According to LC-ωPBE, trigonal Al<sub>6</sub>NP<sub>4</sub>As [P3m1, trigonal] has a unit cell volume (Z = 1) of 223.3 Å³.
According to DFT-r2SCAN, rhombohedral WB<sub>2</sub> (tungsten diboride) [R-3m, rhombohedral] has a unit cell volume (hexagonal axes, Z = 12) of 336.2 Å³ and a volume per atom of 9.340 Å³.
According to DFT-PBE, cubic Zr<sub>6</sub>Ni<sub>16</sub>SiAs<sub>6</sub> [Fm-3m, cubic] has a unit cell volume (116 atoms) of 1563 Å³.
At the DFT (LDA) level, ScBa2NbO6 [P4/mmm] shows a unit cell volume (10 atoms) of 136.0 Å³ and a volume per atom of 13.60 Å³.
According to DFT-PBEsol, tetragonal IrO<sub>2</sub> (iridium oxide) [P4<sub>2</sub>/mnm, tetragonal] has a unit cell volume (Z = 2) of 63.65 Å³ and a volume per atom of 10.61 Å³.
According to DFT-PBEsol, rhombohedral InAl<sub>3</sub>BAs<sub>5</sub> [R3m, rhombohedral] has a unit cell volume (hexagonal axes, Z = 3) of 660.8 Å³ and a volume per atom of 22.03 Å³.
At the PET-OMAD-S (machine-learned potential) level, fluorite-type PtGa2 [Fm-3m] shows a unit cell volume (12 atoms) of 207.4 Å³ and a volume per atom of 17.28 Å³.
At the SevenNet-0 (machine-learned potential) level, Hg4ZnSe2Te3 [R3m] shows a unit cell volume (hexagonal axes) of 984.2 Å³ and a number of formula units Z of 3.
At the DFT-PBEsol level, trigonal magnesium zinc selenide MgZn<sub>5</sub>Se<sub>6</sub> [P3m1, trigonal] shows a unit cell volume of 275.4 Å³, a number of atoms in the cell of 12 and a volume per atom of 22.95 Å³.
At the DFT-r2SCAN level, Rb3ScTa2O8 [P-3m1] shows a unit cell volume (14 atoms) of 247.8 Å³ and a volume per atom of 17.70 Å³.
According to DFT-PBEsol, orthorhombic hafnium titanium vanadium oxide HfTi<sub>2</sub>VO<sub>8</sub> [Imm2, orthorhombic] has a unit cell volume (Z = 2) of 256.7 Å³.
According to DFT-PBEsol, Pb2Al2O5 [Immm] has a unit cell volume of 367.7 Å³ and a number of atoms in the cell of 18.
According to DFT (LDA), tetragonal MnTe (manganese telluride) [I-4m2, tetragonal] has a unit cell volume (Z = 2) of 113.9 Å³ and a volume per atom of 28.48 Å³.
At the HSE06+D3 level, monoclinic AsS<sub>2</sub> [C2/m, monoclinic] shows a unit cell volume (24 atoms) of 530.1 Å³ and a volume per atom of 22.09 Å³.
At the rVV10 level, alpha-thorium dicarbide [C2/c, monoclinic] shows a unit cell volume (12 atoms) of 193.1 Å³.
At the r²SCAN+rVV10 level, hexagonal Mg-Hf-Ni compound MgHfNi [P-62m, hexagonal] shows a unit cell volume of 149.7 Å³ and a number of atoms in the cell of 9.
At the DFT (LDA) level, hexagonal tin molybdenum sulfide SnMoS<sub>4</sub> [P-6m2, hexagonal] shows a unit cell volume of 112.6 Å³ and a number of formula units Z of 1.
At the DFT-PBEsol level, monoclinic NaAgGe<sub>2</sub>H<sub>6</sub> [Pm, monoclinic] shows a unit cell volume (Z = 1) of 137.8 Å³.
At the PET-OMAD-S (machine-learned potential) level, RbInSe2 [R-3m] shows a unit cell volume (hexagonal axes, Z = 3) of 338.7 Å³ and a volume per atom of 28.22 Å³.
At the DFT-r2SCAN level, TiSi3C4 [Amm2] shows a unit cell volume of 176.4 Å³, a number of atoms in the cell of 16 and a volume per atom of 11.03 Å³.
At the DFT-HSE06 level, tetragonal potassium cadmium tin sulfide K<sub>2</sub>CdSnS<sub>4</sub> [I-4, tetragonal] shows a unit cell volume (Z = 2) of 473.4 Å³ and a volume per atom of 29.59 Å³.
According to DFT-r2SCAN, tetragonal ordered Ba<sub>0.25</sub>Sr<sub>0.5</sub>Ca<sub>0.25</sub>O [P4/mmm, tetragonal] has a unit cell volume (8 atoms) of 140.9 Å³.
At the DFT (LDA) level, Nb3W [Fm-3m] shows a unit cell volume (16 atoms) of 265.6 Å³ and a volume per atom of 16.60 Å³.
According to DFT-r2SCAN, rhombohedral Ba-Pd-Pt-Al compound BaPdPtAl [R3m, rhombohedral] has a unit cell volume (hexagonal axes, 12 atoms) of 283.0 Å³.